Calculated properties

rhombohedral Rb2PbCr2O8 (space group R-3m, No. 166) by DFT (r2SCAN) → volume of the unit cell (hexagonal axes, 39 atoms) 627.1 Å³